Simulation summary

Crystal	Space group	Functional	Magnetic moment per atom [μB/atom]
Ca2Y3Sn4	P21/c	r²SCAN	0.10